Simulation summary

1. tetragonal manganese mononitride (I4/mmm), +2% equibiaxial strain in (001), other strain components zero: PBEsol+DMFT maximum dynamically screened moment of a d shell in the paramagnetic state 3.582 Bohr magnetons, largest instantaneous d-shell magnetic moment 3.780 Bohr magnetons
2. tetragonal Ta4V3W (P4/mmm): PBEsol+DMFT maximum dynamically screened moment of a d shell in the paramagnetic state 0.501 Bohr magnetons, largest instantaneous d-shell magnetic moment 1.920 Bohr magnetons, mass enhancement factor 1.269
3. tetragonal Hf4FeZn (P4/mmm): PBEsol+DMFT maximum dynamically screened moment of a d shell in the paramagnetic state 0.307 Bohr magnetons, largest instantaneous d-shell magnetic moment 1.675 Bohr magnetons, mass enhancement factor 1.143
4. tetragonal LaCoSiP (P4/nmm): PBEsol+DMFT maximum dynamically screened moment of a d shell in the paramagnetic state 0.276 Bohr magnetons, largest instantaneous d-shell magnetic moment 1.380 Bohr magnetons, mass enhancement factor 1.369
5. Ir8Ni (I4/mmm), at 10 GPa: PBEsol+DMFT maximum dynamically screened moment of a d shell in the paramagnetic state 0.106 Bohr magnetons, largest instantaneous d-shell magnetic moment 1.066 Bohr magnetons, mass enhancement factor 1.056
6. tetragonal WNi3Mg2 (P4/mmm): PBEsol+DMFT maximum dynamically screened moment of a d shell in the paramagnetic state 0.068 Bohr magnetons, largest instantaneous d-shell magnetic moment 0.993 Bohr magnetons, mass enhancement factor 1.201
7. Rb2CuNiF6 (Fm-3m): PBEsol+DMFT maximum dynamically screened moment of a d shell in the paramagnetic state 1.923 Bohr magnetons, largest instantaneous d-shell magnetic moment 1.942 Bohr magnetons
8. inverse Heusler Co2NiGa: PBEsol+DMFT maximum dynamically screened moment of a d shell in the paramagnetic state 1.731 Bohr magnetons, largest instantaneous d-shell magnetic moment 1.916 Bohr magnetons
9. cubic ZrFeCo4 (F-43m), -3.6% equibiaxial strain in (001), other strain components zero: PBEsol+DMFT maximum dynamically screened moment of a d shell in the paramagnetic state 2.410 Bohr magnetons, largest instantaneous d-shell magnetic moment 2.663 Bohr magnetons
10. tetragonal CaRhAs (P4_2/mmc): PBEsol+DMFT maximum dynamically screened moment of a d shell in the paramagnetic state 0.119 Bohr magnetons, largest instantaneous d-shell magnetic moment 1.139 Bohr magnetons, mass enhancement factor 1.172
11. tetragonal LaNiO2 (P4/mmm): PBEsol+DMFT maximum dynamically screened moment of a d shell in the paramagnetic state 0.801 Bohr magnetons, largest instantaneous d-shell magnetic moment 1.082 Bohr magnetons
12. tetragonal Ba2SrFeO6 (I4/m): PBEsol+DMFT maximum dynamically screened moment of a d shell in the paramagnetic state 2.672 Bohr magnetons, largest instantaneous d-shell magnetic moment 2.970 Bohr magnetons
13. tetragonal TiNb3 (P4/nmm): PBEsol+DMFT maximum dynamically screened moment of a d shell in the paramagnetic state 0.285 Bohr magnetons, largest instantaneous d-shell magnetic moment 1.759 Bohr magnetons, mass enhancement factor 1.164
14. rhombohedral V3Mo3Sb2 (R32): PBEsol+DMFT maximum dynamically screened moment of a d shell in the paramagnetic state 0.213 Bohr magnetons, largest instantaneous d-shell magnetic moment 1.887 Bohr magnetons, mass enhancement factor 1.223
15. rhombohedral FeGa (R-3m): PBEsol+DMFT maximum dynamically screened moment of a d shell in the paramagnetic state 1.653 Bohr magnetons, largest instantaneous d-shell magnetic moment 2.244 Bohr magnetons
16. monoclinic Fe2CoNi3 (P2/m): PBEsol+DMFT maximum dynamically screened moment of a d shell in the paramagnetic state 2.327 Bohr magnetons, largest instantaneous d-shell magnetic moment 2.638 Bohr magnetons